First-principles data

DFT (r2SCAN) predicts that N14P8Sr in Cmcm has an isochoric specific heat at 298 K of 0.585 J/(g K).
DFT (r2SCAN) predicts that TbAsO4 in I41/amd has an isochoric specific heat at 298 K of 0.370 J/(g K).
r²SCAN+rVV10 gives In2S3Si in P-1 an isochoric specific heat at 298 K of 0.379 J/(g K).
DFT (r2SCAN) gives NaGaCr2O8 in C2/m an isochoric specific heat at 298 K of 0.664 J/(g K).
r²SCAN+rVV10 predicts that Al2S2Se in C2/m has an isochoric specific heat at 298 K of 0.547 J/(g K).
r²SCAN+U predicts that RbVF4·2H2O in C2/c has an isochoric specific heat at 298 K of 0.753 J/(g K).
r²SCAN+U predicts that Ca2O6TaW in R3 has an isochoric specific heat at 298 K of 0.366 J/(g K).
r²SCAN+rVV10 predicts that ordered Zr0.5Ti0.5S2 in C2/m has an isochoric specific heat at 298 K of 0.502 J/(g K).
r²SCAN+rVV10 gives ordered Mg0.5Cd0.5Se in I-42d an isochoric specific heat at 298 K of 0.318 J/(g K).
r²SCAN+rVV10 predicts that Ba4P4Si in P-43n has an isochoric specific heat at 298 K of 0.298 J/(g K).
DFT (r2SCAN) predicts that AuSc3O6 in P-1 has an isochoric specific heat at 298 K of 0.445 J/(g K).
r²SCAN+U gives ordered Mg0.5Zn0.5V2O5 in Amm2 an isochoric specific heat at 298 K of 0.642 J/(g K).
r²SCAN+rVV10 predicts that CdCl5Cs3 in I4/mcm has an isochoric specific heat at 298 K of 0.316 J/(g K).
r²SCAN+U gives stibivanite (VSb2O5) in C2/c an isochoric specific heat at 298 K of 0.408 J/(g K).
DFT (r2SCAN) gives La2MgO6Pt in R-3 an isochoric specific heat at 298 K of 0.333 J/(g K).
DFT (r2SCAN) gives stannite-type copper zinc tin sulphide an isochoric specific heat at 298 K of 0.414 J/(g K).